1. La3Pt2Sn4 (C2/m): r²SCAN distance to the convex hull 36 meV/atom, cohesive energy per atom 5.01 eV per atom, density of states at the Fermi level 0.44 per eV per atom, band value of the electronic specific heat coefficient 9.27 mJ/(mol K²), crystallographic density Dx 8.63 g/cc, SOC-corrected formation energy -0.978 eV per atom
2. Nb₅Pt₃O (P6₃/mcm): r²SCAN distance to the convex hull 26 meV/atom, cohesive energy per atom 6.75 eV per atom, density of states at the Fermi level 0.74 per eV per atom, band value of the electronic specific heat coefficient 15.57 mJ/(mol K²), crystallographic density Dx 12.69 g/cc, SOC-corrected formation energy -0.967 eV per atom
3. HfZrAg₃ (P4/nmm): r²SCAN distance to the convex hull 19 meV/atom, cohesive energy per atom 4.21 eV per atom, density of states at the Fermi level 0.29 per eV per atom, band value of the electronic specific heat coefficient 3.40 mJ/(mol K²), crystallographic density Dx 10.34 g/cc, SOC-corrected formation energy -0.077 eV per atom
4. Ta₂Ru₅B₂P (P4/mbm): r²SCAN distance to the convex hull 0.0 meV/atom, cohesive energy per atom 6.93 eV per atom, density of states at the Fermi level 0.23 per eV per atom, band value of the electronic specific heat coefficient 5.3 mJ/(mol K²), crystallographic density Dx 12.35 g/cc, SOC-corrected formation energy -0.616 eV per atom
5. Zr2Rh5AlB2 (P4/mbm): r²SCAN distance to the convex hull 48 meV/atom, cohesive energy per atom 6.38 eV per atom, density of states at the Fermi level 0.36 per eV per atom, band value of the electronic specific heat coefficient 8.5 mJ/(mol K²), crystallographic density Dx 9.22 g/cc
6. Fe₂NiAu (P4/mmm): r²SCAN distance to the convex hull 61 meV/atom, cohesive energy per atom 4.35 eV per atom, density of states at the Fermi level 0.43 per eV per atom, band value of the electronic specific heat coefficient 4.04 mJ/(mol K²), crystallographic density Dx 11.7 g/cc, SOC-corrected formation energy -0.022 eV per atom
7. CuMo3S4 (P-1): r²SCAN distance to the convex hull 24 meV/atom, cohesive energy per atom 4.78 eV per atom, density of states at the Fermi level 0.61 per eV per atom, band value of the electronic specific heat coefficient 11.44 mJ/(mol K²), crystallographic density Dx 5.82 g/cc; vs experiment: CuMo3S4 (rhombohedral Chevrel phase, R-3): density = 5.82 g/cm³
8. ZrCo₄In (F-43m): r²SCAN distance to the convex hull 37 meV/atom, cohesive energy per atom 4.66 eV per atom, density of states at the Fermi level 1.37 per eV per atom, band value of the electronic specific heat coefficient 19.44 mJ/(mol K²), crystallographic density Dx 8.75 g/cc
9. YMgPd₄Zn₂ (R-3m): r²SCAN distance to the convex hull 63 meV/atom, cohesive energy per atom 3.83 eV per atom, density of states at the Fermi level 0.42 per eV per atom, band value of the electronic specific heat coefficient 7.92 mJ/(mol K²), crystallographic density Dx 8.49 g/cc
10. Ti₄AuSi₄ (C2/m): r²SCAN distance to the convex hull 47 meV/atom, cohesive energy per atom 5.20 eV per atom, density of states at the Fermi level 0.47 per eV per atom, band value of the electronic specific heat coefficient 10.08 mJ/(mol K²), crystallographic density Dx 6.07 g/cc, SOC-corrected formation energy -0.672 eV per atom
11. Y4Mg3 (I4/mmm): r²SCAN distance to the convex hull 48 meV/atom, cohesive energy per atom 3.14 eV per atom, density of states at the Fermi level 0.64 per eV per atom, band value of the electronic specific heat coefficient 10.64 mJ/(mol K²), crystallographic density Dx 3.50 g/cc
12. ordered Hf₁.₅Zr₀.₅Mn (P4/mmm): r²SCAN distance to the convex hull 114 meV/atom, cohesive energy per atom 5.20 eV per atom, density of states at the Fermi level 0.82 per eV per atom, band value of the electronic specific heat coefficient 5.82 mJ/(mol K²), crystallographic density Dx 10.35 g/cc, SOC-corrected formation energy 0.005 eV per atom
13. Sr₈RhGa₂ (C2/m): r²SCAN distance to the convex hull 88 meV/atom, cohesive energy per atom 2.51 eV per atom, density of states at the Fermi level 0.25 per eV per atom, band value of the electronic specific heat coefficient 6.6 mJ/(mol K²), crystallographic density Dx 3.90 g/cc
14. GdNiAl₄ (Cmcm): r²SCAN distance to the convex hull 0.0 meV/atom, cohesive energy per atom 4.41 eV per atom, density of states at the Fermi level 0.32 per eV per atom, band value of the electronic specific heat coefficient 4.56 mJ/(mol K²), crystallographic density Dx 5.22 g/cc
15. Mn₄NiAuN₂ (P-6m2): r²SCAN distance to the convex hull 97 meV/atom, cohesive energy per atom 4.21 eV per atom, density of states at the Fermi level 0.34 per eV per atom, band value of the electronic specific heat coefficient 6.48 mJ/(mol K²), crystallographic density Dx 8.81 g/cc, SOC-corrected formation energy -0.390 eV per atom
16. SrZrIr2Al (I-4m2): r²SCAN distance to the convex hull 35 meV/atom, cohesive energy per atom 5.85 eV per atom, density of states at the Fermi level 0.48 per eV per atom, band value of the electronic specific heat coefficient 5.70 mJ/(mol K²), crystallographic density Dx 9.34 g/cc, SOC-corrected formation energy -0.763 eV per atom